DFT results

According to HSE06, La4PtNiPd2 (Pmm2) has a transverse speed of sound in a polycrystal of 1.542 km/s and an elastic Debye temperature of 176.8 K.